{"compound": "C12H16NiS8", "space_group": "P1, no. 1", "method": "r²SCAN+rVV10", "hole mass (at 15° from the normal to the ab plane) [m_e]": 0.22, "hole mass (at 14° from a) [m_e]": 1.6, "hole mass (at 19° from b) [m_e]": 4.5}
{"compound": "bismuth tantalate (BiTaO4)", "space_group": "I41/a, no. 88", "method": "r2SCAN", "hole mass (in the ab plane) [m_e]": 1.2, "hole mass (along c) [m_e]": 6.8}